When Al3Ag2La2 in C2/m, no. 12 is calculated with DFT-r2SCAN, the absorptive part of the interband relative permittivity at 3 eV is 10 and the absorptive part of the interband relative permittivity at 5 eV is 6.9.

When Ti8ON7 in Fm-3m is calculated with DFT-r2SCAN, the absorptive part of the interband relative permittivity at 0.5 eV is 72, the absorptive part of the interband relative permittivity at 0.75 eV is 82, the absorptive part of the interband relative permittivity at 1 eV is 65, the absorptive part of the interband relative permittivity at 1.25 eV is 26, the absorptive part of the interband relative permittivity at 1.5 eV is 15 and the absorptive part of the interband relative permittivity at 2 eV is 6.4.

We ran DFT-r2SCAN on Pt6TaMg in P4/mmm, no. 123 and found that its absorptive part of the interband relative permittivity at 3 eV is 24 and its absorptive part of the interband relative permittivity at 5 eV is 8.0.

We ran r²SCAN+rVV10 on Sn3Sb in P4/mmm, no. 123 and found that its absorptive part of the interband relative permittivity at 0.5 eV is 135, its absorptive part of the interband relative permittivity at 0.75 eV is 69, its absorptive part of the interband relative permittivity at 1 eV is 77, its absorptive part of the interband relative permittivity at 1.25 eV is 44, its absorptive part of the interband relative permittivity at 1.5 eV is 29 and its absorptive part of the interband relative permittivity at 2 eV is 13.

We ran DFT-r2SCAN on PtBa2Ge in P21/m, no. 11 and found that its absorptive part of the interband relative permittivity at 0.5 eV is 26, its absorptive part of the interband relative permittivity at 0.75 eV is 12, its absorptive part of the interband relative permittivity at 1 eV is 15, its absorptive part of the interband relative permittivity at 1.25 eV is 20, its absorptive part of the interband relative permittivity at 1.5 eV is 15 and its absorptive part of the interband relative permittivity at 2 eV is 10.

We ran DFT-r2SCAN on Al2InAu2 in P63/mmc, no. 194 and found that its absorptive part of the interband relative permittivity at 0.5 eV is 74, its absorptive part of the interband relative permittivity at 0.75 eV is 59, its absorptive part of the interband relative permittivity at 1 eV is 50, its absorptive part of the interband relative permittivity at 1.25 eV is 25, its absorptive part of the interband relative permittivity at 1.5 eV is 14 and its absorptive part of the interband relative permittivity at 2 eV is 14.

When Zn2Ag in Cm, no. 8 is calculated with DFT-r2SCAN, the absorptive part of the interband relative permittivity at 3 eV is 12 and the absorptive part of the interband relative permittivity at 5 eV is 2.9.

We ran DFT-r2SCAN on Nb2TaC3 in C2/m, no. 12 and found that its absorptive part of the interband relative permittivity at 0.5 eV is 43, its absorptive part of the interband relative permittivity at 0.75 eV is 30, its absorptive part of the interband relative permittivity at 1 eV is 13, its absorptive part of the interband relative permittivity at 1.25 eV is 9.3, its absorptive part of the interband relative permittivity at 1.5 eV is 9.2 and its absorptive part of the interband relative permittivity at 2 eV is 9.0.

We ran DFT-r2SCAN on ZnNi5 in P-62m, no. 189 and found that its absorptive part of the interband relative permittivity at 3 eV is 10 and its absorptive part of the interband relative permittivity at 5 eV is 7.1.

We ran DFT-r2SCAN on AlTa2Zr in P4mm, no. 99 and found that its absorptive part of the interband relative permittivity at 3 eV is 17 and its absorptive part of the interband relative permittivity at 5 eV is 12.

When IrRh2Mg6 in P-3m1, no. 164 is calculated with DFT-r2SCAN, the absorptive part of the interband relative permittivity at 3 eV is 9.7 and the absorptive part of the interband relative permittivity at 5 eV is 4.8.

We ran DFT-r2SCAN on Zn2Cu3Ta in P4/mmm, no. 123 and found that its absorptive part of the interband relative permittivity at 3 eV is 13 and its absorptive part of the interband relative permittivity at 5 eV is 8.3.

When InRu5Hf4 in P4/mmm, no. 123 is calculated with DFT-r2SCAN, the absorptive part of the interband relative permittivity at 3 eV is 20 and the absorptive part of the interband relative permittivity at 5 eV is 12.

We ran DFT-r2SCAN on BiLu2O2 in I4/mmm, no. 139 and found that its absorptive part of the interband relative permittivity at 0.5 eV is 19, its absorptive part of the interband relative permittivity at 0.75 eV is 3.9, its absorptive part of the interband relative permittivity at 1 eV is 1.5, its absorptive part of the interband relative permittivity at 1.25 eV is 0.69, its absorptive part of the interband relative permittivity at 1.5 eV is 0.36 and its absorptive part of the interband relative permittivity at 2 eV is 0.21.

When AuPt4 in Immm, no. 71 is calculated with DFT-r2SCAN, the absorptive part of the interband relative permittivity at 3 eV is 11 and the absorptive part of the interband relative permittivity at 5 eV is 4.5.

When NbTiHf2C4 in P2/m, no. 10 is calculated with DFT-r2SCAN, the absorptive part of the interband relative permittivity at 0.5 eV is 9.5, the absorptive part of the interband relative permittivity at 0.75 eV is 7.1, the absorptive part of the interband relative permittivity at 1 eV is 6.7, the absorptive part of the interband relative permittivity at 1.25 eV is 6.7, the absorptive part of the interband relative permittivity at 1.5 eV is 6.8 and the absorptive part of the interband relative permittivity at 2 eV is 11.

We ran r²SCAN+rVV10 on GeTe2 in C2/c and found that its absorptive part of the interband relative permittivity at 0.5 eV is 2.3, its absorptive part of the interband relative permittivity at 0.75 eV is 2.2, its absorptive part of the interband relative permittivity at 1 eV is 3.6, its absorptive part of the interband relative permittivity at 1.25 eV is 6.5, its absorptive part of the interband relative permittivity at 1.5 eV is 8.4 and its absorptive part of the interband relative permittivity at 2 eV is 7.5.

We ran DFT-r2SCAN on Y6GeTe2S3 in C2/m, no. 12 and found that its absorptive part of the interband relative permittivity at 0.5 eV is 32, its absorptive part of the interband relative permittivity at 0.75 eV is 22, its absorptive part of the interband relative permittivity at 1 eV is 25, its absorptive part of the interband relative permittivity at 1.25 eV is 11, its absorptive part of the interband relative permittivity at 1.5 eV is 7.0 and its absorptive part of the interband relative permittivity at 2 eV is 6.4.

When NiPdZn2 in Fm-3m is calculated with DFT-r2SCAN, the absorptive part of the interband relative permittivity at 0.5 eV is 39, the absorptive part of the interband relative permittivity at 0.75 eV is 24, the absorptive part of the interband relative permittivity at 1 eV is 16, the absorptive part of the interband relative permittivity at 1.25 eV is 15, the absorptive part of the interband relative permittivity at 1.5 eV is 15 and the absorptive part of the interband relative permittivity at 2 eV is 12.

We ran DFT-r2SCAN on La2Rh4AlGe3 in P-4m2 and found that its absorptive part of the interband relative permittivity at 3 eV is 12 and its absorptive part of the interband relative permittivity at 5 eV is 7.8.

We ran DFT-r2SCAN on Cu3AsSe4 in I-42m and found that its absorptive part of the interband relative permittivity at 0.5 eV is 33, its absorptive part of the interband relative permittivity at 0.75 eV is 20, its absorptive part of the interband relative permittivity at 1 eV is 9.6, its absorptive part of the interband relative permittivity at 1.25 eV is 7.5, its absorptive part of the interband relative permittivity at 1.5 eV is 5.8 and its absorptive part of the interband relative permittivity at 2 eV is 7.9.

When D019 AlNi3 is calculated with DFT-r2SCAN, the absorptive part of the interband relative permittivity at 0.5 eV is 100, the absorptive part of the interband relative permittivity at 0.75 eV is 77, the absorptive part of the interband relative permittivity at 1 eV is 53, the absorptive part of the interband relative permittivity at 1.25 eV is 44, the absorptive part of the interband relative permittivity at 1.5 eV is 41 and the absorptive part of the interband relative permittivity at 2 eV is 21.

We ran DFT-r2SCAN on PdSeS in C2/m, no. 12 and found that its absorptive part of the interband relative permittivity at 3 eV is 13 and its absorptive part of the interband relative permittivity at 5 eV is 5.0.

We ran DFT-r2SCAN on AuLa5 in P4/mmm, no. 123 and found that its absorptive part of the interband relative permittivity at 3 eV is 7.9 and its absorptive part of the interband relative permittivity at 5 eV is 4.2.

When Ni5CaSb3 in Cmcm, no. 63 is calculated with DFT-r2SCAN, the absorptive part of the interband relative permittivity at 0.5 eV is 68, the absorptive part of the interband relative permittivity at 0.75 eV is 47, the absorptive part of the interband relative permittivity at 1 eV is 37, the absorptive part of the interband relative permittivity at 1.25 eV is 27, the absorptive part of the interband relative permittivity at 1.5 eV is 19 and the absorptive part of the interband relative permittivity at 2 eV is 14.

When In3Au4 in I4/mmm, no. 139 is calculated with DFT-r2SCAN, the absorptive part of the interband relative permittivity at 3 eV is 9.4 and the absorptive part of the interband relative permittivity at 5 eV is 3.7.

We ran DFT-r2SCAN on BaRhIn in P21/c and found that its absorptive part of the interband relative permittivity at 3 eV is 9.6 and its absorptive part of the interband relative permittivity at 5 eV is 3.9.

We ran DFT-r2SCAN on Sc4O5 in I4/m and found that its absorptive part of the interband relative permittivity at 3 eV is 0.57 and its absorptive part of the interband relative permittivity at 5 eV is 0.66.

We ran DFT-r2SCAN on In4Au3Ca2Ge2 in Cmmm, no. 65 and found that its absorptive part of the interband relative permittivity at 0.5 eV is 58, its absorptive part of the interband relative permittivity at 0.75 eV is 39, its absorptive part of the interband relative permittivity at 1 eV is 29, its absorptive part of the interband relative permittivity at 1.25 eV is 25, its absorptive part of the interband relative permittivity at 1.5 eV is 19 and its absorptive part of the interband relative permittivity at 2 eV is 17.

We ran DFT-r2SCAN on Rh3Fe4 in I4/mmm, no. 139 and found that its absorptive part of the interband relative permittivity at 3 eV is 19 and its absorptive part of the interband relative permittivity at 5 eV is 6.9.

When Sn3Nb2Zr3 in P63/mcm, no. 193 is calculated with DFT-r2SCAN, the absorptive part of the interband relative permittivity at 0.5 eV is 48, the absorptive part of the interband relative permittivity at 0.75 eV is 29, the absorptive part of the interband relative permittivity at 1 eV is 26, the absorptive part of the interband relative permittivity at 1.25 eV is 25, the absorptive part of the interband relative permittivity at 1.5 eV is 27 and the absorptive part of the interband relative permittivity at 2 eV is 23.

We ran DFT-r2SCAN on AlGa4Ba2Ge3 in P-4m2, no. 115 and found that its absorptive part of the interband relative permittivity at 3 eV is 18 and its absorptive part of the interband relative permittivity at 5 eV is 6.3.